Simulation summary

| formula | space group | functional | result |
|---|---|---|---|
| intermetallic Cu₃InSn₃Bi | Pmm2 | GGA-PBEsol | cell volume (8 atoms) 175.9 Å³ |
| Cs2NaLaAs2 | P42/nmc | r²SCAN | cell volume V 443.8 Å³; number of atoms in the cell 12; volume per atom 36.98 Å³ |
| SrTh(PO4)2 | P-1 | r²SCAN | cell volume (24 atoms) 301.0 Å³ |
| intermetallic MnPd₃In₂ | P4/mmm | r²SCAN | cell volume V (Z = 1) 99.78 Å³ |
| intermetallic BaMg₂Bi₂ | Pnma | HSE06+D3 | unit cell volume (20 atoms) 626.2 Å³ |
| Cs3H(SH)2 | P4/n | r²SCAN+rVV10 | volume of the unit cell (Z = 4) 825.3 Å³; volume per atom 25.79 Å³ |
| intermetallic Rh₂In₅ | C2/m | GGA-PBEsol | unit cell volume 279.1 Å³; number of formula units Z 2 |
| scandium silicide Sc₂Si | P6₃/mmc | PET-OMAD-S (machine-learned potential) | unit cell volume (6 atoms) 109.9 Å³ |
| MgZrPdCu | F-43m | GGA-PBEsol | unit cell volume 262.9 Å³; number of atoms in the cell 16; volume per atom 16.43 Å³ |
| intermetallic CuAl₃ | Pm-3n | rVV10 | unit cell volume 123.4 Å³; number of formula units Z 2; volume per atom 15.42 Å³ |
| Sn₂ZrTiS₄Se₄ | C2/m | r²SCAN+D3(BJ) | volume of the conventional unit cell 568.8 Å³; number of formula units Z 2 |
| La₃Pt₄Ge₂Si₂ | Immm | GGA-PBEsol | unit cell volume (Z = 2) 443.0 Å³ |
| barium silver phosphide Ba₂AgP | R-3m | GGA-PBEsol | unit cell volume (hexagonal axes) 441.5 Å³; number of atoms in the cell 12 |
| lanthanum lutetium aluminum oxide LaLuAl₂O₆ | Fm-3m | r²SCAN | volume of the unit cell (40 atoms) 413.0 Å³ |
| sodium calcium aluminum antimonide Na₃Ca₃AlSb₄ | P6₃mc | HSE06+D3 | cell volume V (Z = 2) 616.7 Å³ |
| cesium copper manganese fluoride CsCuMnF₆ | P-1 | r²SCAN+U | unit cell volume 281.2 Å³; number of formula units Z 2 |
| tungsten tetrafluoride | I4/mmm | r²SCAN+U | unit cell volume (20 atoms) 258.8 Å³ |
| Sr2P2O7 | C2/m | r²SCAN | unit cell volume 324.3 Å³; number of atoms in the cell 22; volume per atom 14.74 Å³ |
| PaOsPO | P4/nmm | r²SCAN | conventional cell volume 120.8 Å³; number of formula units Z 2 |
| silver copper aluminum telluride AgCuAl₂Te₄ | I-4 | PET-MAD-S 1.6 (machine-learned potential) | cell volume (Z = 2) 464.7 Å³ |
| Cr3Ge | Pm-3n | GGA-PBEsol | unit cell volume (8 atoms) 92.86 Å³ |
| K₂P₄S₁₁ | P1 | r²SCAN+rVV10 | volume of the conventional unit cell (Z = 1) 404.3 Å³; volume per atom 23.78 Å³ |
| ErOCl | R-3m | r²SCAN+rVV10 | unit cell volume (hexagonal axes) 332.5 Å³; number of atoms in the cell 18 |
| intermetallic Ni₂Ir | Cmcm | r²SCAN | volume of the conventional unit cell 145.2 Å³; number of atoms in the cell 12; volume per atom 12.10 Å³ |